{"compound": "Cs2AgTlCl6", "space_group": "Fm-3m", "method": "SevenNet-l3i5+D3(BJ) (machine-learned potential)", "unit cell volume [Å³]": 1199, "number of atoms in the cell": 40}
{"compound": "Hf1 S6 Sn2", "space_group": "C2/m", "method": "rev-vdW-DF2", "unit cell volume [Å³]": 412.0, "number of formula units Z": 2, "volume per atom [Å³]": 22.89}
{"compound": "Ag2 Ga2 S1 Se1 Te2", "space_group": "C2", "method": "WC", "unit cell volume (16 atoms) [Å³]": 419.3}
{"compound": "Ge1 Si7", "space_group": "Pmm2", "method": "rSCAN", "unit cell volume (8 atoms) [Å³]": 163.1}